[r2SCAN] HfZrGeC (P-6m2): energy above the convex hull = 84 meV/atom, cohesive energy per atom = 6.78 eV/atom, electronic density of states at the Fermi level N(EF) = 0.35 per eV per atom, unrenormalised electronic heat capacity coefficient = 3.28 mJ/(mol K²), density = 9.08 g/cm^3, formation enthalpy with spin-orbit coupling = -0.896 eV/atom
[r2SCAN] B2 RuAl (Pm-3m): Cv(50 K) = 6.8 J/(mol K), Cv(100 K) = 22.0 J/(mol K), Cv(200 K) = 38.6 J/(mol K), Cv(298 K) = 44.2 J/(mol K), Cv(600 K) = 48.4 J/(mol K), Cv(1000 K) = 49.4 J/(mol K)
[r2SCAN] matlockite-type TbOCl: Cv(50 K) = 16.5 J/(mol K), Cv(100 K) = 36.6 J/(mol K), Cv(200 K) = 56.1 J/(mol K), Cv(298 K) = 64.5 J/(mol K), Cv(600 K) = 71.7 J/(mol K), Cv(1000 K) = 73.8 J/(mol K)
[r2SCAN] C14 Laves phase BaMg2: vibrational entropy S_vib at T = 50 K = 20.1 J/(mol K), vibrational entropy S_vib at T = 100 K = 51.9 J/(mol K), vibrational entropy S_vib at T = 200 K = 96.3 J/(mol K), vibrational entropy S_vib at T = 298 K = 124.8 J/(mol K), vibrational entropy S_vib at T = 600 K = 176.1 J/(mol K), vibrational entropy S_vib at T = 1000 K = 214.2 J/(mol K)
[PBEsol+DMFT at 600 K with a fixed double counting] Ta3GaC (Cmcm): magnetic-ion contribution to the states at the poorer edge of the DMFT gap (0 if there is no gap or a wide band sets it) = 0.00 %, electronic heat capacity coefficient by DMFT = 5.35 mJ/(mol K²)
[r2SCAN+U] Sr3MnTiO7 (I4mm): vibrational entropy S_vib at T = 50 K = 13 J/(mol K), vibrational entropy S_vib at T = 100 K = 60 J/(mol K), vibrational entropy S_vib at T = 200 K = 167 J/(mol K), vibrational entropy S_vib at T = 298 K = 256 J/(mol K), vibrational entropy S_vib at T = 600 K = 442 J/(mol K), vibrational entropy S_vib at T = 1000 K = 589 J/(mol K)
[PBEsol+DMFT] Ti3Cu2O (P4132): Sommerfeld parameter γ = 17.694 mJ/(mol K²)
[r2SCAN] V2IrB2 (Pnnm): energy above the convex hull = 50 meV/atom, cohesive energy per atom = 6.52 eV/atom, electronic density of states at the Fermi level N(EF) = 0.50 per eV per atom, unrenormalised electronic heat capacity coefficient = 5.85 mJ/(mol K²), density = 10.37 g/cm^3, formation enthalpy with spin-orbit coupling = -0.755 eV/atom
[r2SCAN] dhcp Al (P63/mmc): energy above the convex hull = 16 meV/atom, cohesive energy per atom = 3.58 eV/atom, electronic density of states at the Fermi level N(EF) = 0.35 per eV per atom, unrenormalised electronic heat capacity coefficient = 0.83 mJ/(mol K²), density = 2.80 g/cm^3 [lab value: Al (Fm-3m): cohesive energy = 314 kJ/mol (enthalpy of atomization), density = 2.7 g/cm³ (cast); Al (fcc, Fm-3m): Sommerfeld coefficient = 1.36 mJ/(mol K²)]
[PBEsol+DMFT] MoCoNi2 (P4/mmm): Sommerfeld parameter γ = 20.252 mJ/(mol K²)
[r2SCAN] Mg5Cu4Ag (P4/mmm): energy above the convex hull = 43 meV/atom, cohesive energy per atom = 2.79 eV/atom, electronic density of states at the Fermi level N(EF) = 0.27 per eV per atom, unrenormalised electronic heat capacity coefficient = 6.5 mJ/(mol K²), density = 5.10 g/cm^3
[r2SCAN] Ti3W5 (Im-3m): lowest zone-centre optic mode frequency (negative when imaginary) = 110.7 cm-1, mean coefficient of linear thermal expansion at T = 300 K = 6.311 10⁻⁶/K, Grüneisen parameter at 300 K = 1.710, constant-pressure heat capacity (Cp) at 300 K = 196.08 J/(mol K), 298.15 K entropy = 271.28 J/(mol K)
[r2SCAN] Ta4CS5 (C2/m): energy above the convex hull = 45 meV/atom, cohesive energy per atom = 6.53 eV/atom, electronic density of states at the Fermi level N(EF) = 0.16 per eV per atom, unrenormalised electronic heat capacity coefficient = 3.8 mJ/(mol K²), density = 8.63 g/cm^3, formation enthalpy with spin-orbit coupling = -1.100 eV/atom
[r2SCAN] MoRuGe (P-6m2): energy above the convex hull = 68 meV/atom, cohesive energy per atom = 5.40 eV/atom, electronic density of states at the Fermi level N(EF) = 0.32 per eV per atom, unrenormalised electronic heat capacity coefficient = 2.28 mJ/(mol K²), density = 10.3 g/cm^3
[r2SCAN] Sr4PdPt3 (Pmm2): energy above the convex hull = 21 meV/atom, cohesive energy per atom = 4.35 eV/atom, electronic density of states at the Fermi level N(EF) = 0.15 per eV per atom, unrenormalised electronic heat capacity coefficient = 2.80 mJ/(mol K²), density = 8.15 g/cm^3, formation enthalpy with spin-orbit coupling = -0.761 eV/atom
[PBEsol+DMFT] L21 Ni2CuSn, -2% biaxial strain in the (111) plane: Sommerfeld parameter γ = 5.540 mJ/(mol K²)